Au3Hf2Mg (P4/mmm, No. 123) was studied in SevenNet-l3i5 (machine-learned potential), where its lowest optical phonon at the zone centre (negative if imaginary) equals 43.88 cm⁻¹.
cotunnite HfO2 was studied in DFT (PBEsol), where its median energy of the optical transitions equals 8.775 eV.
Within HSEsol, Ge2Te3 (R-3c, No. 167) is found to have a calculated band gap of 0.39 eV.
Within DFT (r2SCAN), Al12Eu2Mn5 (R-3m, No. 166) is found to have a mean Bader basin volume (Eu) of 19.9 Å³, a mean Bader basin volume (Mn) of 17.4 Å³ and a mean Bader basin volume (Al) of 16.1 Å³.
B3C2Gd2 (Cmmm, No. 65) was studied in DFT (r2SCAN), where its plasma frequency equals 3.57 eV, its rms Fermi velocity equals 5.18 ×10⁵ m/s, its resistivity times mean free path equals 21.9 ×10⁻¹⁶ Ω m², its lowest plasma frequency equals 3.28 eV, its highest plasma frequency equals 3.80 eV and its resistivity times mean free path along best axis equals 19.1 ×10⁻¹⁶ Ω m².
Within DFT (r2SCAN), AsBr3ClS4Sb3 (P1, No. 1) is found to have a formation energy of -0.49 eV per atom.
BaCa2MgO8Si2 (P-3, No. 147) (300 K) was studied in DFT (r2SCAN), where its lattice thermal conductivity within one 100 nm grain (a) equals 2.5 W/(m K), its lattice thermal conductivity within one 100 nm grain (b) equals 2.5 W/(m K) and its lattice thermal conductivity within one 100 nm grain (c) equals 3.1 W/(m K).
A V_Pt[0] center (site 1 of 5) in AuPt12Sb3 (P4/mmm, No. 123) (32-atom cell, μi = μi(pure element)) was studied in PET-OMAD-S (machine-learned potential), where its formation energy equals 1.16 eV.